Ga4AlPSb4 (Imm2) / PET-OMAD-S (machine-learned potential) / cell volume V: 534.2 Å³ / number of atoms in the cell: 20
HgSnSeTe (P4/mmm) / DFT-LDA / cell volume V (4 atoms): 104.7 Å³
Y$_{3}$SbBi$_{2}$ (P-3m1) / OFR2 / cell volume V (6 atoms): 179.8 Å³
Ti$_{2}$W$_{2}$C$_{3}$ (I4/mmm) / PET-OMat-S (machine-learned potential) / cell volume V: 163.3 Å³ / number of formula units Z: 2
AuAlH$_{4}$ (Cmmm) / r2SCAN+rVV10 / cell volume V (Z = 2): 130.0 Å³ / volume per atom: 10.84 Å³
Zr$_{2}$AlIn (I4/mmm) / r²SCAN / cell volume V: 164.8 Å³ / number of formula units Z: 2
FePd (P6$_{3}$/mmc) / MEAM (force field) / cell volume V (Z = 2): 54.59 Å³
AgCuIn$_{2}$Se$_{4}$ (I-4) / GGA-PBEsol / cell volume V: 410.7 Å³ / number of formula units Z: 2
BaAu (P6$_{3}$/mmc) / GGA-PBEsol / cell volume V (4 atoms): 133.1 Å³
dhcp Al (P6$_{3}$/mmc) / r2SCAN+D3(BJ) / cell volume V (4 atoms): 62.54 Å³ / volume per atom: 15.64 Å³
RhF$_{6}$ (Pnma) / r2SCAN+rVV10 / cell volume V: 359.8 Å³ / number of formula units Z: 4 / volume per atom: 12.85 Å³
Ga$_{2}$Al$_{3}$Sb$_{5}$ (Imm2) / PET-OMat-S (machine-learned potential) / cell volume V: 603.0 Å³ / number of atoms in the cell: 20
FePt$_{2}$Ni (P4/mmm) / PET-OMat-S (machine-learned potential) / cell volume V (4 atoms): 54.68 Å³
KCu$_{3}$S$_{2}$ (P-3m1) / r2SCAN+rVV10 / cell volume V: 134.0 Å³ / number of formula units Z: 1
I3Br (P-1) / r2SCAN+rVV10 / cell volume V: 337.0 Å³ / number of atoms in the cell: 8 / volume per atom: 42.12 Å³
Rb$_{4}$SnO$_{4}$ (P-1) / GGA-PBE / cell volume V (18 atoms): 426.1 Å³
BaPbTiSnO$_{6}$ (Pm) / LAK / cell volume V: 137.5 Å³ / number of formula units Z: 1
SnSiC2 (P-6m2) / rev-vdW-DF2 / cell volume V: 68.18 Å³ / number of atoms in the cell: 4
Hg10GeTcSe4S8 (Pc) / r2SCAN+rVV10 / cell volume V: 1224 Å³ / number of atoms in the cell: 48
VRh$_{6}$Zn$_{5}$ (Cmmm) / r²SCAN / cell volume V: 318.7 Å³ / number of atoms in the cell: 24 / volume per atom: 13.28 Å³
Ru$_{6}$Ge$_{2}$Si (P-62m) / PET-OMat-S (machine-learned potential) / cell volume V: 124.0 Å³ / number of formula units Z: 1
YZrFe$_{10}$ (Pmmm) / r²SCAN / cell volume V: 172.8 Å³ / number of atoms in the cell: 12
Zr$_{4}$Cu$_{3}$Au (Pmm2) / r²SCAN / cell volume V (Z = 1): 145.4 Å³
Ba3Au2O6 (C2/m) / r2SCAN+rVV10 / cell volume V: 385.2 Å³ / number of formula units Z: 2 / volume per atom: 17.51 Å³
NbMoS2Se2 (P3m1) / GFN1-xTB (tight binding) / cell volume V: 107.6 Å³ / number of formula units Z: 1
CsNaHfF$_{6}$ (P-31c) / r²SCAN / cell volume V (Z = 2): 373.5 Å³
KLaO$_{2}$ (R-3m) / PET-OMat-S (machine-learned potential) / cell volume V (hexagonal axes): 227.8 Å³ / number of formula units Z: 3
α-Fe / GGA-PBEsol / cell volume V: 21.68 Å³ / number of atoms in the cell: 2 / volume per atom: 10.84 Å³
Cs4Co2Se3SF2 (Cm) / PET-OMat-S (machine-learned potential) / cell volume V (Z = 2): 589.3 Å³
Sr$_{2}$CrO$_{3}$H (Immm) / HSE12s (remark: not the ground state) / cell volume V (14 atoms): 176.7 Å³
HgMg$_{7}$S$_{6}$Te$_{2}$ (P3m1) / SevenNet-0 (machine-learned potential) / cell volume V: 418.7 Å³ / number of atoms in the cell: 16
Ba$_{3}$ZrTi$_{2}$O$_{9}$ (P4mm) / rigid-ion Morse (force field) (remark: doubtful) / cell volume V: 203.0 Å³ / number of atoms in the cell: 15 / volume per atom: 13.54 Å³